Calculations on tetragonal ZrO2 with r2SCAN yield a calculated widest DOS gap near the Fermi level E_F of 4.578 eV and a calculated E_gap (HOMO-LUMO) of 4.578 eV. Experiment gives ZrO2 (P42/nmc) a band gap of 5.8 eV (tetragonal).

Calculations on a neutral Ba-on-Sr antisite in BaSrBiAt (R3m, No. 160) (calculated in a cell of 28 atoms) with DSH yield a calculated widest DOS gap near the Fermi level E_F of 1.837 eV and a calculated E_gap (HOMO-LUMO) of 1.837 eV.